DFT results

At the r²SCAN level, Bi substituting for As in Co4AsSb3 [Pmm2] (1 in 4) shows a substitution energy E_sub of 0.95 eV. At the r²SCAN level, a N-on-O substitution (4-fold site) in gadolinium chromite [No. 62] (1 in 24) (remark: not the ground state) shows a substitution energy E_sub of 4.17 eV.